Computed values

[HSE06] La₃NdO₆ in R-3: formation energy = -3.50 eV/atom
[r²SCAN+rVV10] C₁₈H₁₅N₃O in P2₁: electron mass (at 3° from c) = 2.9 m_e, electron mass (along b) = 8.2 m_e
[r²SCAN+U] Ba₄Mn₃O₁₀ in Cmce: thermal pressure at 300 K (a) = 3.7 MPa/K, thermal pressure at 300 K (b) = 4.2 MPa/K, thermal pressure at 300 K (c) = 3.2 MPa/K
[r²SCAN+SOC] Cs₂RbYF₆ in Fm-3m, p-type transport: Seebeck coefficient at 300 K (doping 1e+18 per cm³) = 820 μV/K, Seebeck coefficient at 300 K (doping 1e+19 per cm³) = 622 μV/K, Seebeck coefficient at 300 K (doping 1e+20 per cm³) = 424 μV/K, Seebeck coefficient at 300 K (doping 1e+21 per cm³) = 231 μV/K
[HSE06] SrCuAlS3 in P21/m: theoretical band gap = 2.19 eV
[r²SCAN] Ni₂GeTe in P3m1: bulk modulus = 52 GPa
[r²SCAN+rVV10 and r²SCAN] Ga₂SiTe in I-42d: largest shear thickness coupling k2 = 1.7 %, largest clamped film e31f = 0.33 C/m², largest harvesting figure = 0.9 GPa
[AM05] Ru₂Co₃Si₁₀ in R-3m, P = 5 GPa: density of states within about 0.4 eV of the Fermi level = 0.344 states/eV per atom
[HSE06+SOC] gallium antimonide–CdSSe (Se fraction 0.3125) heterointerface, strained to InAs (110): hole barrier from the first layer into the second = 1.746 eV, theoretical first layer's gap = 0.619 eV, theoretical second layer's gap = 1.617 eV
[r²SCAN] cubic BaRuO₃: field gradient Vzz (Ba) = -0.09 ×10²¹ V/m², field gradient's asymmetry (Ba) = 0.04, quadrupole coupling size (Ba) = 0.520 MHz, highest NQR line (Ba) = 0.260 MHz, field gradient Vzz (O) = 11.6 ×10²¹ V/m², field gradient's asymmetry (O) = 0.00
[r²SCAN] ZnAlON in Pca2₁, 600 K: median free path (heat carriers) = 14 nm, median speed (heat carriers) = 3.2 km/s, median lifetime (heat carriers) = 5.3 ps
[r²SCAN+rVV10] NaCa₂GaCl₆ in R3: energy above hull = 76 meV/atom, cohesive energy = 3.88 eV/atom, density = 2.37 g/cm³
[r²SCAN] SrIr₂SiAs in I4mm: interband ε2 (3 eV) = 14, interband ε2 (5 eV) = 7.5
[HSE06] Dy₃Au₃Sb₄ in I-43d (remark: 4f levels left out): theoretical least direct gap = 1.13 eV, theoretical band gap with spin-orbit coupling = 0.86 eV, theoretical least direct gap with spin-orbit coupling = 1.00 eV
[HSE06] Er₂UO₆ in Immm (remark: 4f levels left out): theoretical band gap = 3.03 eV
[r²SCAN] CuBe2 in Fd-3m: field gradient Vzz (Cu) = 0.00 ×10²¹ V/m², field gradient Vzz (Be) = -0.36 ×10²¹ V/m², field gradient's asymmetry (Be) = 0.00, quadrupole coupling size (Be) = 0.460 MHz, highest NQR line (Be) = 0.230 MHz